Simulation summary

compound, space group, method, remark, result
GePSe glass (atomic ratio Ge:P:Se = 36:11:53), -, r²SCAN+rVV10, a learned potential made the glass; this method failed its lab check; its conductivities tend to be low, Allen-Feldman thermal conductivity at 600 K 0.173 W/m·K
orthorhombic CH10AlFN2O6P2, Cmcm, r²SCAN+rVV10, -, average frequency weighted by the N partial VDOS 624 1/cm; average frequency weighted by the H partial VDOS 1710 1/cm; average frequency weighted by the Al partial VDOS 425 1/cm; average frequency weighted by the C partial VDOS 783 1/cm; average frequency weighted by the P partial VDOS 620 1/cm; average frequency weighted by the O partial VDOS 516 1/cm
YMg2Pt, Cmcm, r²SCAN, -, avg. Bader charge (Y) 1.53 e; avg. Bader charge (Mg) 1.10 e; avg. Bader charge (Pt) -3.68 e
orthorhombic Li3NpO4, Fmmm, GGA-PBEsol, -, mean atomic volume 10.3 A^3/atom